Simulation summary

- orthorhombic SrCaMoO5 (P212121): r2SCAN theoretical density 4.77 g cm⁻³, ΔE vs. competing phases 56 meV atom⁻¹, cohesive energy of the solid 5.79 eV/atom